{"formula": "NiCo3Si8", "sg": "No. 65", "xc": "DFT (PBEsol)", "cell volume [Å³]": 301.6, "number of atoms in the cell": 24}
{"formula": "BiPO4", "sg": "No. 63", "xc": "r2SCAN meta-GGA", "cell volume [Å³]": 320.9, "number of formula units Z": 4}
{"formula": "NbW", "sg": "Fd-3m", "xc": "r2SCAN meta-GGA", "cell volume [Å³]": 267.8, "number of atoms in the cell": 16}
{"formula": "LiAgTe", "sg": "No. 186", "xc": "r2SCAN+rVV10", "cell volume [Å³]": 136.0, "number of formula units Z": 2}